[PET-OMat-S (machine-learned potential)] HfTiW2Si4 (space group Pmm2, No. 25): unit cell volume = 125.7 Å³, number of formula units Z = 1
[DFT-HSE06] Zr2TeSe (space group Pmc21, No. 26): unit cell volume (8 atoms) = 179.5 Å³, volume per atom = 22.44 Å³
[DFT-HSE06] MnHfSb2 (space group P-3m1): unit cell volume = 96.33 Å³, number of formula units Z = 1, volume per atom = 24.08 Å³
[DFT-r2SCAN] Ni3AuIn5Sn3 (space group Cm, No. 8): cell volume (24 atoms) = 494.9 Å³
[DFT-PBEsol] TlVF6 (space group R-3, No. 148): cell volume V (hexagonal axes) = 422.4 Å³, number of formula units Z = 3
[DFT-r2SCAN] Mg2HgTe3 (space group P31, No. 144): volume of the unit cell = 617.8 Å³, number of atoms in the cell = 18, volume per atom = 34.32 Å³
[SevenNet-l3i5 (machine-learned potential)] MoCo2Al (space group Fm-3m): unit cell volume = 203.6 Å³, number of atoms in the cell = 16, volume per atom = 12.72 Å³
[LAK] calcium bromide (space group Fm-3m, No. 225): volume of the unit cell = 368.6 Å³, number of atoms in the cell = 12
[DFT-PBEsol] Co5Ge2Si3 (space group C2/m, No. 12): volume of the conventional unit cell = 221.6 Å³, number of formula units Z = 2
[WC] Mg5ZnS4Te2 (space group P3m1): volume of the unit cell (Z = 1) = 301.8 Å³
[PET-OMat-S (machine-learned potential)] Hf2ZrTi3N6 (space group C2/m, No. 12): cell volume (Z = 2) = 258.8 Å³
[SevenNet-l3i5 (machine-learned potential)] PdCu5 (space group Cmmm, No. 65): volume of the unit cell (Z = 2) = 149.7 Å³, volume per atom = 12.47 Å³
[DFT-r2SCAN] In2O(TeO3)2 (space group C2/c, No. 15): volume of the conventional unit cell (44 atoms) = 695.2 Å³
[DFT-r2SCAN] Ti4VSn3 (space group P-31m, No. 162): cell volume V (16 atoms) = 297.0 Å³
[DFT-r2SCAN] Ag12Ge6OS12 (space group P1, No. 1): volume of the conventional unit cell (Z = 1) = 669.9 Å³
[DFT-r2SCAN] Ga4PAsBiSb (space group Pm, No. 6): unit-cell volume = 413.1 Å³, number of formula units Z = 2